Simulation summary

Crystal & Symmetry & Theory & Result \\
\hline
monoclinic Sn5CuO6 & No. 6 & r²SCAN+D3(BJ) & cell volume V 204.1 Å³; number of atoms in the cell 12; volume per atom 17.01 Å³ \\
hexagonal TaNbW2Se8 & No. 187 & PBE+D3(BJ) & conventional cell volume 246.7 Å³; number of atoms in the cell 12 \\
HfZr2TiN2 & Pm & HSEsol & cell volume V 87.22 Å³; number of formula units Z 1; volume per atom 14.54 Å³ \\
triclinic IrSnTe4 & No. 2 & HSE06 & cell volume V (Z = 1) 167.7 Å³ \\
cubic YPdAu4 & No. 216 & PET-MAD-S 1.6 (machine-learned potential) & unit cell volume (Z = 4) 458.8 Å³; volume per atom 19.11 Å³ \\
fcc Ni & - & revTPSS & unit cell volume 41.44 Å³; number of atoms in the cell 4; volume per atom 10.36 Å³ \\
La2Rh4CuP3 & P-4m2 & r2SCAN & cell volume (Z = 1) 169.1 Å³; volume per atom 16.91 Å³ \\
cubic Cu3PSe4 & No. 215 & PBEsol & unit cell volume (8 atoms) 161.7 Å³ \\